Simulation summary

Within r²SCAN, GaAu5Eu (I-4m2) is found to have a V_zz at the Eu nucleus of -3.09 ×10²¹ V/m², an EFG asymmetry (Eu) of 0.00, an absolute value of eQV_zz/h at the europium nucleus of 67.5 MHz, a highest nuclear quadrupole resonance frequency of europium of 20.2 MHz, a V_zz at the Ga nucleus of -3.83 ×10²¹ V/m² and an EFG asymmetry (Ga) of 0.00.
GaZnBa (Imm2) was studied in r²SCAN, where its V_zz at the Zn nucleus equals 8.38 ×10²¹ V/m², its EFG asymmetry (Zn) equals 0.29, its absolute value of eQV_zz/h at the zinc nucleus equals 24.7 MHz, its highest nuclear quadrupole resonance frequency of zinc equals 7.30 MHz, its V_zz at the Ga nucleus equals 2.14 ×10²¹ V/m² and its EFG asymmetry (Ga) equals 0.37.